r²SCAN gives Tl₂TcF₇ (C2/c, No. 15) an avg. Bader vol. (Tl) of 28.5 Å³, an avg. Bader vol. (Tc) of 8.9 Å³ and an avg. Bader vol. (F) of 13.8 Å³.
r²SCAN+rVV10 predicts that HfCO₄ (I4₁/amd, No. 141) has a D_calc of 7.69 g/cc, a signed distance to the hull of all other phases (positive above) of 90 meV/atom and a cohesive energy Ec of 6.83 eV atom⁻¹.
LDA predicts that Sb₂Se₂Te (R-3m, No. 166) has a computed maximum bandgap in the neighbourhood of the Fermi energy of 0.371 eV and a computed energy separation between the highest filled and lowest empty states of 0.371 eV.
r²SCAN+U predicts that BaMnSi₃O₉ (P-6c2, No. 188) has an oxygen 2p occupation number per atom of 5.1 and a band center ε_2p − E_VBM of occupied O states of -2.85 eV.
HSE gives Zn₂NiSeO₆ (C2/c, No. 15) a size of the largest magnetic moment inside any nickel atomic sphere of 1.70 Bohr magnetons.
r²SCAN predicts that K₃NpO₄ (P2/c, No. 13) has a conduction-band effective mass of 31.00 m0.
r²SCAN predicts that a self-trapped hole (STH) in CaMgSi₂O₆ (C2/c, No. 15) has a stabilisation energy of the self-trapped state of 1.01 eV, a level position above the VBM of 2.41 eV, a structural distortion energy ΔE_dist of 1.40 eV and a hopping activation energy Ea of 0.35 eV.
r²SCAN predicts that Ti₅CoSn₃ (P6₃/mcm, No. 193) has a N(EF) including spin-orbit coupling of 0.78 per eV per atom.
r²SCAN predicts that monoclinic CoSb₂ (P2₁/c, No. 14) has a stiffness matrix element C11 of 214 GPa, a stiffness matrix element C12 of 47.0 GPa, a stiffness matrix element C13 of 63.7 GPa, a stiffness matrix element C22 of 251 GPa, a stiffness matrix element C23 of 42.7 GPa and a stiffness matrix element C33 of 203 GPa.
r²SCAN + spin-orbit coupling predicts that holes in CdZn4Se4S (Imm2) has a peak thermoelectric power factor per relaxation time at 600 K for a thermopower magnitude of 100 μV/K or more of 25 ×10¹⁰ W/(m K² s).
r²SCAN+rVV10 predicts that CaYRh (I4mm) has a Rh local moment of 0.08 Bohr magnetons.
r²SCAN gives NpCm2N4 (Pbam) a me* along c of 0.64 m0, an electron effective mass along a of 0.65 m0 and a conduction-band effective mass along b of 2.5 m0.
r²SCAN+rVV10 predicts that ordered Ba₀.₈Sr₀.₂Te (I4/mmm, No. 139) has a bulk elastic modulus of 33 GPa.
r²SCAN+rVV10 shifted to the HSE06 gap predicts that BaMgHgCl₆ (P312, No. 149) has a n∞ of 1.77, an ion-clamped dielectric constant of 3.12, a refractive index n (λ = 589 nm) of 1.80, a static electronic birefringence of 0.020, a birefringence Δn at 589 nm of 0.023 and an Abbe number of 32.
HSE predicts that BaIr2Si2 (I4/mmm) has an average DOS within approximately ±0.2 eV of the Fermi level of 0.185 states/eV per atom.
HSE predicts that Gd₂Te₄O₁₁ (C2/c, No. 15) has a computed lowest direct bandgap of 4.77 eV and a computed energy gap including spin-orbit interaction of 4.62 eV.
r²SCAN+rVV10 gives Tl₄CeSe₄ (C2/m, No. 12) a ΔE_hull of 0.0 meV/atom, a cohesive energy Ec of 3.68 eV atom⁻¹, a D_calc of 7.74 g/cc and a formation energy with SOC of -0.898 eV atom⁻¹.
r²SCAN+rVV10 with HSE06 band edges gives antimony on the lanthanum site in LaSbS₂Br₂ (P2₁/c, No. 14) (4e site (0.38, 0.62, 0.26)) (remark: further charges may be stable) a ZPL position for hole capture by a center of charge -1 of 2.15 eV, a relaxation energy E_rel (hole capture, initial charge -1) of 0.77 eV, a mean energy of the phonons coupled to hole capture by a centre of charge -1 of 13 meV, a lower bound on the Huang–Rhys factor S for hole capture in charge state -1 of 61.1, a classical barrier height Eb for nonradiative h⁺ capture at q = -1 of 0.62 eV and a PL peak position for radiative hole capture by the -1 charge state of 1.38 eV.
r²SCAN predicts that CaSi (Cmcm) has a lightness (L*) of 69, an a* of -2, a CIELAB yellow-blue coordinate b* of -5 and a CIELAB chroma C* of 5.
r²SCAN gives ZrInZn₂ (I-4m2, No. 119) a D_calc of 7.465 g/cc, a mean nearest-neighbor separation of 2.905 Å, a lattice parameter along the a axis of 4.109 Å, a cell length c of 8.875 Å and an average nearest-neighbor distance at the 12-coordinate Zn site of 2.984 Å.
r²SCAN+rVV10 predicts that BaPuBr₄ (C2/c, No. 15) has an effective density of states at the valence band edge at 300 K of 2.2e+21 cm⁻³ and a VB1–VB2 splitting in the spin channel of the VBM of 0.00 eV.
r²SCAN gives CaAl₂S₄ (Fddd, No. 70) a stiffness matrix element C11 of 130 GPa, a stiffness matrix element C12 of 24.0 GPa, a stiffness matrix element C13 of 24.0 GPa, a stiffness matrix element C22 of 94.3 GPa, a stiffness matrix element C23 of 25.0 GPa and a stiffness matrix element C33 of 70.0 GPa.
r²SCAN+rVV10 gives La2Ge2Te (R-3m) a La 5d partial density of states at the Fermi level per eV per La atom of 0.54, a La 4f partial density of states at the Fermi level per eV per La atom of 0.12, a Ge 4s partial density of states at the Fermi level per eV per Ge atom of 0.037, a Ge 4p partial density of states at the Fermi level per eV per Ge atom of 0.25, a Te 5s partial density of states at the Fermi level per eV per Te atom of 0.007 and a Te 5p partial density of states at the Fermi level per eV per Te atom of 0.074.
r²SCAN gives B₆C (R-3m, No. 166) a ΔHf of -0.04 eV atom⁻¹.